Simulation summary

When rhombohedral BSe (boron monoselenide) (space group R3m) is calculated with r²SCAN+rVV10, the average electron effective mass is 0.37 m_e.
When C18H15IF3NO (space group P1) is calculated with DFT-LDA (remark: doubtful), the average electron effective mass is 2.40 m_e.
We ran GGA-PBEsol on ScInN2 (space group R-3m) and found that its average electron effective mass is 0.69 m_e.
We ran GGA-PBEsol on La3YS6 (space group P3m1) (remark: doubtful) and found that its average electron effective mass is 0.58 m_e.
When CmCoH4 (space group Cmcm) is calculated with r²SCAN, the average electron effective mass is 1.20 m_e.
We ran r²SCAN+rVV10 on monoclinic Cs2SiS3 (space group C2/m) and found that its average electron effective mass is 1.50 m_e.
We ran r²SCAN+rVV10 on monoclinic YAgCl4 (space group P2/m) and found that its average electron effective mass is 1.40 m_e.
We ran MS1 on trigonal ScPbIO6 (space group P312) and found that its average electron effective mass is 0.70 m_e.
We ran r²SCAN+rVV10 on monoclinic Na3CeSb2Te6 (space group C2/m) and found that its average electron effective mass is 7.80 m_e.
We ran GLLB-SC on tetragonal FeGa3 (iron trigallide) (space group P42/mnm) (sheared by +2.25% between the [100] and [001] axes) and found that its average electron effective mass is 1.12 m_e.
When triclinic Ca6Mg5Al2Si11O36 (space group P1) is calculated with r²SCAN, the average electron effective mass is 0.47 m_e.
When rhombohedral Cs2TlScBr6 (space group R-3) is calculated with r²SCAN+rVV10, the average electron effective mass is 3.30 m_e.